Computed values

Within HSE06 + SOC, holes in ZrBr (space group R-3m) is found to have an absolute Seebeck coefficient S(T = 300 K) at doping level N = 1e+18 cm⁻³ of 64 μV/K, an absolute Seebeck coefficient S(T = 300 K) at doping level N = 1e+19 cm⁻³ of 135 μV/K, an absolute Seebeck coefficient S(T = 300 K) at doping level N = 1e+20 cm⁻³ of 146 μV/K and an absolute Seebeck coefficient S(T = 300 K) at doping level N = 1e+21 cm⁻³ of 14 μV/K.

Cu1 Ni12 Zn3 (space group P4/mmm, #123) was studied in DFT-r2SCAN, where its total magnetic moment per atom equals 0.38 μ_B/atom.